First-principles data

MACE-MPA-0 (machine-learned potential) gives yttrium palladium magnesium germanide (YPdMgGe₂) [I4̄m2] an elastic stiffness coefficient c44 of 38.25 GPa, a Poisson's ratio from the Hill-averaged bulk and shear moduli of 0.308, a longitudinal wave speed cL in a polycrystal of 4.718 km/s, an aggregate shear-wave velocity VS of 2.486 km/s and a θD from the mean sound velocity of 309.7 K.
r2SCAN with hybrid band edges predicts that 4H-SiC covered by a-Zr₀.₇B₀.₃O₁.₃₅N₀.₃₄ (remark: a learned potential made the glass) has a valence-edge offset (barrier for holes) of 1.301 eV.
r²SCAN predicts that intermetallic Pd₃Bi [Pmmn] (remark: metallic, and in good metals electrons carry most of the heat) has a Pugh's ratio B/G of 5.59, a speed of sound (longitudinal) of 3.66 km/s, a transverse sound velocity of 1.39 km/s, a mean sound speed of 1.58 km/s, a Debye temp. of 182 K and a glass limit of κ_lat of 0.54 W/mK.
PBEsol gives lithium tantalum oxide (Li₇TaO₆) [R3] (uniaxial strain ∥ [0001]: +2.4%, transverse dimensions constant) a softest optical mode frequency at q = 0 (negative if unstable) of 178.5 cm^-1, an orientationally averaged electronic relative permittivity εr,∞ of 3.477, a n∞ (orientational average) of 1.865 and a double refraction (ne − no) of 0.061.
r2SCAN+rVV10 predicts that the YVO₄(100) (zircon structure)–W(110) interface (remark: the interface didn't stay intact; this method failed a lab check: a work of adhesion's change between two substrates) has an interfacial cleavage energy of 1.48 J/m^2, a work of adhesion (capped at twice the metal surface energy) of 1.48 J/m^2 and a contact angle (CA) of 128 degrees.
HSE06 with spin–orbit coupling gives electron carriers in BiSr₄SbO [I4mm] a Seebeck coefficient (1e+18 cm⁻³ doping, 300 K) of -335 uV/K, a Seebeck coefficient (1e+19 cm⁻³ doping, 300 K) of -155 uV/K and a Seebeck coefficient (1e+20 cm⁻³ doping, 300 K) of -52 uV/K.
r²SCAN predicts that LiSr2IO6 [Fm-3m] has a calculated minimum vertical band gap in the presence of SOC of 3.35 eV.
r2SCAN+rVV10 predicts that CdPb₂O₂F₂ [C2/m] has a volume per atom of 17.4 A^3/atom.
r²SCAN gives silver bismuth fluoride (Ag₅BiF₈) [I4̄] a Bi–F nearest-neighbor distance of 2.33 Å and an Ag–F nearest-neighbor distance of 2.38 Å.
r2SCAN+rVV10 predicts that lead actinium sulfide (PbAc₂S₄) [I4̄2d] has an ab-plane effective electron mass of 0.69 m_e and an electron effective mass along c of 0.27 m_e.
r²SCAN predicts that ilmenite-type CuVO3 [R-3] (at 300 K) has a Λ_median of heat-carrying phonons of 17 nm, a median group velocity vg of the heat carriers of 3.3 km/s and a κ-weighted median phonon relaxation time of 4.9 ps.
r²SCAN gives intermetallic ScZrPd [P4mm] an interband contribution to ε2 at 3 eV of 8.2 and an interband contribution to ε2 at 5 eV of 10.
r2SCAN+rVV10 predicts that Ca₁₂P₅N₂ [C2/m] has a Fermi-level density of states of 0.27 per eV per atom.
r²SCAN predicts that barium strontium germanide (BaSr₂Ge₄) [Immm] has an average Ba Bader charge of 1.21 e, an average Sr Bader charge of 1.31 e and an average Ge Bader charge of -0.96 e.
r2SCAN with spin–orbit coupling gives Bi₂Ba₂O₂Se₃ [C2/m] (remark: The undoped crystal's own electrons and holes change the coefficient by 10 μV/K or more up to 10¹⁸ per cm³ at 900 K, and the second set's often at heavier doping and lower temperature too. Those values hang on the gap, and on giving electrons and holes the same relaxation time. r2SCAN usually makes a gap too narrow. HSE06 gives these bands a gap of 1.42 eV) a thermoelectric power of the undoped crystal at 600 K with density-of-states scattering of 441 uV/K and a thermoelectric power of the undoped crystal at 900 K with density-of-states scattering of 120 uV/K.
r2SCAN+rVV10 predicts that amorphous (TiO₂)₀.₇₇₃(Al₂O₃)₀.₁₂₃(La₂O₃)₀.₁₀₄ (remark: a learned potential made the glass) has a dens. of 4.355 g cm⁻³, a Young's modulus E of 125.795 GPa, an average cation coordination number of 5.830, a mean bond distance of 2.064 Å and a formation energy relative to the pure elements of -3.399 eV/atom.